Computed values

compound  symmetry  system  method  remark  result
Ba2Si3O8  No. 14  P on the Si site, site 4e at 0.15 0.18 0.39  DD-RSH-CAM  -  charge-state transition level (+/-) referenced to the VBM 6.97 eV; charge-state transition level (+/-) under the CBM 1.78 eV
Co2Ce2Si3Ge3  No. 5  -  LDA  -  computed VBM–CBM gap 0.00 eV
Zn4CdSeTe4  No. 160  -2.4% biaxial strain in the (10-10) plane  r²SCAN+D4  -  E_strain 9.601 meV per atom; avg. in-plane stress (+ = tension) -2.296 GPa
MoNb3  No. 123  -  r2SCAN  -  ΔE_f -0.05 eV atom⁻¹
Mo2WSe6  No. 156  -  r²SCAN with spin–orbit coupling  The undoped crystal's own electrons and holes change the coefficient by 10 μV/K or more up to 10¹⁸ per cm³ at 900 K, and the second set's often at heavier doping and lower temperature too. Those values hang on the gap, and on giving electrons and holes the same relaxation time. r2SCAN usually makes a gap too narrow. HSE06 gives these bands a gap of 1.30 eV  equilibrium electron-hole pair density of the undoped crystal at 600 K 6.9e+15 cm⁻³; equilibrium electron-hole pair density of the undoped crystal at 900 K 3.9e+17 cm⁻³
Ga3Sr3N5  No. 2  electrons as charge carriers  HSE06 with spin–orbit coupling  -  peak relaxation-time-normalized power factor at 300 K 2.0 ×10¹⁰ W/(m K² s); peak relaxation-time-normalized power factor at 600 K 5.5 ×10¹⁰ W/(m K² s); peak relaxation-time-normalized power factor at 900 K 9.8 ×10¹⁰ W/(m K² s)
Ga7Sc  No. 225  -  r2SCAN  -  400–700 nm absorption cross section per volume of a sphere in water in the small-particle limit 6.3 μm²/μm³; 700–1350 nm absorption cross section per volume of a sphere in water in the small-particle limit 1.3 μm²/μm³
AlCoMg14O16  No. 123  -  r²SCAN+U shifted to the HSE06 gap  -  ordinary refractive index at 589 nm 1.77; refractive index n in the crystallographic c direction at λ = 589 nm 1.78